{"formula": "LiPaSe2", "sg": "#166", "xc": "r²SCAN", "E_f [eV per atom]": -1.50}
{"formula": "KTl2NpBr6", "sg": "#14", "xc": "r2SCAN+U", "E_f [eV per atom]": -1.59}